DFT results

Calculations on monoclinic InZn11Pd (No. 12) with r2SCAN yield a volume of 15.5 Å³ per atom.